Calculated properties

## tetragonal Sr₃AsClBr₂ in P4/mmm
PET-MAD-S 1.6 (machine-learned potential) results
unit-cell volume: 238.2 Å³
number of atoms in the cell: 7

## cubic Cr₂₃C₆ in Fm3̄m
HSEsol results
unit-cell volume (Z = 4): 1336 Å³